We ran optB88-vdW on cubic Nb3Ir (Pm-3n) and found that its total spin moment per formula unit is 0.00 μB.

We ran HSE06 on rhombohedral TiVMo2O6 (R3) (remark: doubtful; other calculations of this phase find no net moment) and found that its net magnetic moment is 1.0 μB per formula unit.

We ran r2SCAN on antiperovskite Mn3PdN (Pm-3m) (remark: not the ground state) and found that its total magnetic moment is 11.40 μB per formula unit.

When orthorhombic Ho3Ni2Sn3 (Cmcm) is calculated with r2SCAN (remark: 4f moments left out), the net moment is 0.00 μB/formula unit.

When Pd2InF7 (C2221) is calculated with r2SCAN, the total spin moment is 0.00 μB per formula unit.

When tetragonal Tc3Co4Si (I4/mmm) is calculated with r2SCAN, the total magnetic moment is 0.00 μB/formula unit.

We ran r2SCAN on monoclinic Sr2AgPuO6 (C2/m) and found that its magnetic moment is 0.00 μB/formula unit.

We ran r²SCANh on monoclinic Li2GeN2 (P2_1/c) and found that its total magnetic moment is 0.00 μB/formula unit.

We ran PBEsol on CoRhAs (P-62m) (remark: another spin order may be lower) and found that its magnetic moment is 1.13 μB/formula unit.

We ran r2SCAN on tetragonal VPd15Zn4 (P4/mmm) and found that its net magnetic moment is 0.00 μB/formula unit.

We ran r²SCAN+rVV10 on monoclinic Ag8Cd3MnSn4Te12S4 (Pm) and found that its magnetic moment per formula unit is 0.00 μB.

When cubic RbVF3 (Pm-3m) is calculated with PBE, the magnetic moment is 0.00 μB/formula unit.